Within DFT (r2SCAN), Cu12Ti5O16 [I23] is found to have a calculated Kane parameter Ep for the transition across the lowest direct bandgap of 0.02 eV.